DFT results

1. LiHo3Ge2O8F2 (#15), S at the F position, in the growth environment that most promotes this defect: r²SCAN with HSE06 band edges (remark: further charges may be stable) formation energy at the VBM for charge state +3 -4.74 eV, formation energy at the VBM for charge state +2 -2.02 eV, formation energy at the VBM for charge state 0 2.56 eV, formation energy at the VBM for charge state -1 5.21 eV
2. LiCo(SO4)F (#2): r²SCAN+U formation energy relative to the convex hull 6 meV/atom, mass density 3.39 g/cc
3. KAg2PS4 (#121): r²SCAN with spin–orbit coupling undoped a-axis Seebeck coefficient at 900 K -446 μV K⁻¹, intrinsic Seebeck coefficient along the c axis at 900 K -330 μV K⁻¹
4. Al4SiC4 (#186), P = 4.5 GPa: r²SCAN hole conductivity effective mass (directional harmonic mean) 1.098 m_0
5. tetragonal CuBSe2(101)/cubic GaAs(110) heterojunction: r²SCAN+rVV10 with HSE06 band edges valence-band offset (CuBSe2 minus GaAs) -0.122 eV, conduction-band offset (CuBSe2 minus GaAs) 0.917 eV
6. LaAlTe2 (#6), n-type carriers: HSE06 with spin–orbit coupling Seebeck coefficient at 900 K and a carrier concentration of 1e+18 cm⁻³ -106 μV K⁻¹, Seebeck coefficient at 900 K and a carrier concentration of 1e+19 cm⁻³ -403 μV K⁻¹, Seebeck coefficient at 900 K and a carrier concentration of 1e+20 cm⁻³ -244 μV K⁻¹, Seebeck coefficient at 900 K and a carrier concentration of 1e+21 cm⁻³ -116 μV K⁻¹
7. LiSc4Ir2 (#166): HSE06 bulk modulus B 103 GPa
8. orthorhombic GdScO3, uniaxially strained by -2% along [001]: PBEsol lowest ω_opt(Γ) (< 0 if imaginary) 83.19 cm^-1